Computed values

* TiRu<sub>6</sub>Rh (space group Fm-3m): HISS calculated VBM–CBM gap 0.00 eV
* In3UBr7 (space group P1): HSE06 calculated VBM–CBM gap 1.95 eV
* Ag<sub>2</sub>CdSiTe<sub>3</sub>S (space group Cm): DD-RSH-CAM with spin-orbit coupling calculated VBM–CBM gap 1.31 eV
* BiFeO<sub>4</sub> (space group I4<sub>1</sub>md): HSE06 calculated VBM–CBM gap 0.90 eV